Y2Sc4Te9 [P-3c1] by r2SCAN+rVV10 => volume of the conventional unit cell 954.6 Å³, number of atoms in the cell 30
KF5 [Imm2] by r2SCAN+rVV10 => volume of the conventional unit cell (Z = 2) 179.3 Å³
wurtzite InSb by vdW-DF-C09 => volume of the conventional unit cell (Z = 2) 141.3 Å³
Si7C [P-43m] by PBE => volume of the conventional unit cell (8 atoms) 140.7 Å³
HfSb3 [Cmcm] by PET-OMat-S (machine-learned potential) => volume of the conventional unit cell (Z = 4) 400.3 Å³, volume per atom 25.02 Å³
Zr2IrSn [P21/c] by r2SCAN => volume of the conventional unit cell 337.1 Å³, number of formula units Z 4
Rb2TiCl4F2 [C2/m] by r2SCANh => volume of the conventional unit cell (18 atoms) 465.3 Å³
BaPdGaSi2 [I4mm] by LAK => volume of the conventional unit cell 215.3 Å³, number of formula units Z 2